Calculated properties

CaAgBi in P63mc, O on Bi's site by hybrid DFT (HSE06) -> (0/−1) defect level above the top of the valence band 0.00 eV, (0/−1) defect level below the bottom of the conduction band 0.13 eV
CuZn3InS5 in P1, Cu vacancy, site 1a at 0 0 0 by DD-RSH-CAM -> (0/−1) defect level above the top of the valence band 1.21 eV, (0/−1) defect level below the bottom of the conduction band 1.68 eV